## MgLaIrGe<sub>2</sub> in I-4m2
r²SCAN+SOC results
unit cell volume (Z = 2): 196.6 Å³

## SmIrIn5 in P4/mmm
r2SCAN results
conventional cell volume: 162.7 Å³
number of formula units Z: 1

## GaS in C2/m
r²SCAN+rVV10 results
unit cell volume (Z = 12): 522.2 Å³

## CoReO4 in Cmmm, No. 65
r²SCAN+U results
volume of the conventional unit cell (24 atoms): 257.0 Å³

## α-CF<sub>4</sub> in C2/c
HSE06+D3 results
remark: doubtful: two programs disagree under rev-vdW-DF2
volume of the unit cell (Z = 4): 268.3 Å³

## MgCuP in P4/nmm
PBEsol results
unit-cell volume: 88.71 Å³
number of atoms in the cell: 6

## Ba15SrTi16O48 in R3m
r²SCAN+rVV10 results
unit-cell volume (hexagonal axes): 3067 Å³
number of atoms in the cell: 240
volume per atom: 12.78 Å³

## TlOCl in Pmmn
rVV10 results
volume of the conventional unit cell (6 atoms): 129.7 Å³

## BF<sub>3</sub> in P4<sub>1</sub>2<sub>1</sub>2
r²SCAN+rVV10 results
volume of the conventional unit cell: 201.6 Å³
number of formula units Z: 4
volume per atom: 12.60 Å³

## In<sub>2</sub>AlP<sub>2</sub>As in Cm
PBEsol results
unit cell volume: 293.0 Å³
number of atoms in the cell: 12

## L12 FePd<sub>3</sub> in Pm-3m
EAM (force field) results
unit cell volume (Z = 1): 56.13 Å³

## Cr<sub>3</sub>C<sub>2</sub> in Pnma
PBEsol results
cell volume (Z = 4): 170.0 Å³

## Cu<sub>2</sub>In<sub>3</sub>Bi<sub>2</sub> in C2/m
r2SCAN results
unit cell volume: 327.6 Å³
number of formula units Z: 2

## Cs<sub>3</sub>CaCu<sub>2</sub>F<sub>9</sub> in C2
r²SCAN+U results
volume of the unit cell: 497.7 Å³
number of formula units Z: 2

## La<sub>5</sub>SbSe<sub>4</sub> in I4/mmm
r²SCAN+rVV10 results
unit cell volume: 590.2 Å³
number of formula units Z: 2

## BaGaGeH in P3m1
PBE results
unit cell volume (Z = 1): 86.91 Å³

## In4B2As5Sb in P3m1
LDA results
cell volume V: 280.0 Å³
number of formula units Z: 1

## W2S in C2/m
PET-OMat-S (machine-learned potential) results
cell volume: 406.4 Å³
number of formula units Z: 8

## NaPd<sub>4</sub>Tl<sub>6</sub> in I-42m
r2SCAN results
volume of the conventional unit cell: 523.6 Å³
number of formula units Z: 2
volume per atom: 23.80 Å³

## Ca2ScTaO6 in Amm2
PBE results
unit cell volume (20 atoms): 269.2 Å³

## Rh<sub>6</sub>Zn<sub>5</sub>Si in Immm
r2SCAN results
unit cell volume (Z = 2): 314.6 Å³

## Li2Ti2VN5 in Cc
r2SCAN results
volume of the unit cell: 425.2 Å³
number of formula units Z: 4

## Sc<sub>3</sub>CoCu<sub>2</sub> in P4/mmm
MACE-MPA-0 (machine-learned potential) results
unit-cell volume (6 atoms): 99.70 Å³
volume per atom: 16.62 Å³

## Pb<sub>5</sub>S<sub>3</sub>Te<sub>2</sub> in R-3m
MACE-MPA-0 (machine-learned potential) results
conventional cell volume (hexagonal axes): 912.8 Å³
number of formula units Z: 3
volume per atom: 30.43 Å³